[r2SCAN meta-GGA] double perovskite Ba2InTaO6, (1 1 0) surface plane, terminated by 2 O, with Ba2InTaO2 beneath: filled surface-state level above Ev = 0.47 eV, onset of empty surface states below the bulk CB edge = 2.42 eV, isotropic part of the surface stress tensor (positive for tension) = 0.0 N/m
[r2SCAN+U] KZnPuBr6 (space group No. 163): width of the fully spin-polarized energy window below the VBM = 1.05 eV, width of the fully spin-polarized energy window above the CBM = 1.21 eV